First-principles data

## Ba4PaIr3O12 in R-3m
r2SCAN shifted to the HSE06 gap results
calculated blueshift of the absorption onset from the bandgap: 0.22 eV
photon energy at which the direct absorption coefficient reaches 10 μm⁻¹: 2.14 eV
ideal solar cell efficiency for a 0.5 μm thick absorber with direct absorption only: 20.5 %

## Mn3Pd12Ga in P4/mmm
r2SCAN results
C11: 198 GPa
C12: 148 GPa
C13: 148 GPa
C33: 199 GPa
C44: 78.6 GPa
C66: 78.3 GPa

## Mg3WO6 in R-3, calculated at 300 K
r2SCAN results
grain-interior phonon thermal conductivity parallel to a at 100 nm grain size: 3.0 W m⁻¹ K⁻¹
b-axis κph within one 100 nm crystallite: 3.0 W m⁻¹ K⁻¹
lattice thermal conductivity along the c axis within a single 100 nm grain: 2.5 W m⁻¹ K⁻¹

## Ba2CaSnTe4 in P2/m
r2SCAN+rVV10 results
E_above_hull: 48 meV atom⁻¹
cohesive energy per atom: 4.08 eV/atom
D_calc: 5.23 g/cc
formation energy with SOC: -1.552 eV/atom

## Ti2VAuC in P4/mmm
r2SCAN results
plasma frequency ωp: 2.71 eV
√⟨v_F²⟩: 2.89 ×10⁵ m/s
product of resistivity and mean free path: 22.3 ×10⁻¹⁶ Ω m²
ωp,min: 2.64 eV
maximum plasma frequency: 2.82 eV
ρλ product along the best axis: 20.4 ×10⁻¹⁶ Ω m²

## CuVO3F in P-1
r2SCAN results
modulus of rigidity (G): 54.6 GPa
elastic modulus (E): 141 GPa
negative ratio of transverse to axial strain: 0.29
D_calc: 4.61 g/cc
bulk modulus B: 93.7 GPa
universal elastic anisotropy index: 2.3

## I-42d AgInSe2(110) on Pn-3m Cu2O(110)
r2SCAN+rVV10 with HSE06 band edges results
valence band offset of AgInSe2 with respect to Cu2O: -0.0915 eV
conduction band offset of AgInSe2 with respect to Cu2O: -1.16 eV

## Ag3CuS2 in P1
r2SCAN results
pressure coefficient of the band gap dE_g/dP: -31.6 meV/GPa
calculated V(dE_g/dV): 0.65 eV
bulk modulus B: 20.6 GPa

## SrAl2S4 in I422
PBEsol results
remark: without LO-TO splitting
highest Γ-point phonon frequency: 508 cm-1

## K2SbCl5 in P2_1/c
r2SCAN+rVV10 shifted to the HSE06 gap results
photon energy at which the direct absorption coefficient reaches 1 μm⁻¹: 4.34 eV
calculated blueshift of the absorption onset from the bandgap: 0.11 eV
photon energy at which the direct absorption coefficient reaches 10 μm⁻¹: 4.51 eV
589 nm absorption coefficient due to k-conserving transitions: 0.00 per μm
ideal solar cell efficiency for a 0.5 μm thick absorber with direct absorption only: 0.0 %

## V5Ge in Cmmm
r2SCAN results
net spin moment: 0.0 μB per atom

## AgZnCoF6 in Cc
r2SCAN+U results
energy offset ΔE to the next same-spin valence band: 0.00 eV

## ferroelectric orthorhombic ZrO2, under +1.5% shear between [010] and [100]
PBEsol results
hole conductivity effective mass (directional harmonic mean): 1.962 m0
E(ε) − E(0): 0.966 meV atom⁻¹
shearing stress: 1.838 GPa

## ZnSc6Se5 in C2/m
HSE06 results
calculated band gap: 0.0 eV

## trigonal HfS2(0001)/hexagonal MoTe2(0001) stack
r2SCAN+rVV10 results
work of separation: 0.352 J/m²
smallest cross-interface atomic separation: 3.76 Å
interface dipole Δ: 0.542 eV

## ZnSeO4 in I-4
r2SCAN+rVV10 results
atomic volume: 16 Å3/atom

## LaMgGa in Pnma
r2SCAN results
plasma frequency ωp: 1.57 eV
√⟨v_F²⟩: 2.68 ×10⁵ m/s
product of resistivity and mean free path: 61.2 ×10⁻¹⁶ Ω m²
ωp,min: 1.36 eV
maximum plasma frequency: 1.90 eV
ρλ product along the best axis: 43.7 ×10⁻¹⁶ Ω m²

## YNiSn in Pnma, (100) surface plane, Y termination above NiSn
r2SCAN results
E_vac − EF: 2.6 eV

## BaLa3Cu20Au4 in Pm
PBEsol results
ΔHf: -0.2 eV/atom

## Ca2La2CuAgP4 in Cm
MACE-MPA-0 (machine-learned potential) results
ΔHf: -1.0 eV/atom

## TiNbMoCo in F-43m
r2SCAN results
modulus of rigidity (G): 89.1 GPa
elastic modulus (E): 230 GPa
negative ratio of transverse to axial strain: 0.29
D_calc: 8.18 g/cc
bulk modulus B: 186 GPa
universal elastic anisotropy index: 0.17

## monoclinic ZnV2O6(10-1)/hexagonal MoTe2(0001) interface, fit 2
r2SCAN+rVV10 with HSE06 band edges results
valence band offset of ZnV2O6 with respect to MoTe2: -2.78 eV
conduction band offset of ZnV2O6 with respect to MoTe2: -0.410 eV

## Ti2NiSi2 in P4/mbm
SevenNet-0 (machine-learned potential) results
atomic volume: 14 Å3/atom

## Ba2SrCu3O6 in P4/mmm
r2SCAN results
nearest-neighbour bond length d(Cu–O): 1.75 Å
nearest-neighbour bond length d(Sr–O): 2.58 Å
nearest-neighbour bond length d(Ba–O): 2.78 Å

## Hf5MoIr4 in P4/mmm
SevenNet-l3i5 (machine-learned potential) results
second-order elastic constant C44: 18.15 GPa
Poisson's ratio (Voigt–Reuss–Hill average): 0.464

## NbMnCoAl in F-43m
r2SCAN shifted to the HSE06 gap results
589 nm absorption coefficient due to k-conserving transitions: 56 per μm
ideal solar cell efficiency for a 0.5 μm thick absorber with direct absorption only: 32.3 %

## Hf2B in R3m
vdW-DF2 results
atomic volume: 17 Å3/atom

## Cs3Cu2CdCl9 in P-3m1
r2SCAN+rVV10 results
net spin moment: 0.0 μB per atom

## β-PbO2
r2SCAN results
specific heat (300 K): 0.258 kJ/(kg K)

## Zr3CBi in Cmmm
r2SCAN results
L* (CIELAB colour): 73
CIELAB red-green coordinate a*: 0.00
b*: 6
metric chroma C*ab: 6

## YRh4GaSn2 in R-3m
r2SCAN results
Fermi-level DOS projected onto Y 4d orbitals (per eV per Y atom): 0.41
Fermi-level DOS projected onto Rh 4d orbitals (per eV per Rh atom): 0.60
Fermi-level DOS projected onto Ga 4s orbitals (per eV per Ga atom): 0.048
Fermi-level DOS projected onto Ga 4p orbitals (per eV per Ga atom): 0.090
Fermi-level DOS projected onto Sn 5s orbitals (per eV per Sn atom): 0.030
Fermi-level DOS projected onto Sn 5p orbitals (per eV per Sn atom): 0.34

## LuAt3 in Cmcm
HSE06+D3(BJ) results
calculated band gap: 2.7 eV